Computed values

At the r2SCAN level, YAl₈ [Pnma] shows a convex hull distance ΔE_hull of 76 meV atom⁻¹, a cohesive energy E_c of 3.78 eV/atom, a DOS at the Fermi level of 0.37 per eV per atom, a γ_band of 7.83 mJ/(mol K²) and a calculated density of 3.11 g/cc.
According to PBEsol+DMFT, SrRu₂Ge₂ [I4/mmm] has a Sommerfeld constant of 5.400 mJ/(mol K²).